Calculated properties

IrNiSc2 in P4/mmm, No. 123
functional: r²SCAN
total DOS at the Fermi energy calculated with SOC: 0.47 per eV per atom
cohesion energy calculated with SO coupling: 5.54 eV per atom

InPd6Pt in C2/m, No. 12
functional: r²SCAN
total DOS at the Fermi energy calculated with SOC: 1.00 per eV per atom

IrMgRhZn in F-43m, No. 216
functional: r²SCAN
total DOS at the Fermi energy calculated with SOC: 0.63 per eV per atom
cohesion energy calculated with SO coupling: 4.04 eV per atom

Sr2Zn3Al4Sn in P-4m2
functional: r²SCAN
total DOS at the Fermi energy calculated with SOC: 0.26 per eV per atom

AuSr in P21/m, No. 11
functional: r²SCAN
total DOS at the Fermi energy calculated with SOC: 0.51 per eV per atom

AuC3Ti4 in P63/mmc, No. 194
functional: r²SCAN
total DOS at the Fermi energy calculated with SOC: 0.36 per eV per atom

In2Pt4Sr3 in C2/m, No. 12
functional: r²SCAN
total DOS at the Fermi energy calculated with SOC: 0.48 per eV per atom

Au2InPt in I-4m2, No. 119
functional: r²SCAN
total DOS at the Fermi energy calculated with SOC: 0.31 per eV per atom

As2CoHf3Zr3 in P-62m, No. 189
functional: r²SCAN
total DOS at the Fermi energy calculated with SOC: 0.68 per eV per atom

La3PTe2 in Immm, No. 71
functional: r2SCAN+rVV10
total DOS at the Fermi energy calculated with SOC: 0.48 per eV per atom

Hf5Zr3 in Pmm2
functional: r²SCAN
total DOS at the Fermi energy calculated with SOC: 0.70 per eV per atom
cohesion energy calculated with SO coupling: 5.85 eV per atom

Au4Ga3Sn in Pmm2, No. 25
functional: r²SCAN
total DOS at the Fermi energy calculated with SOC: 0.28 per eV per atom